DFT results

compound & symmetry & theory & magnetization M [μB per atom] \\
\hline
Rb₂(NH₂)Cl & P2₁/m & r2SCAN+rVV10 & 0.0 \\
Hf₃VS₈ (hafnium vanadium sulfide) & R3̄m & TASK & 0.1 \\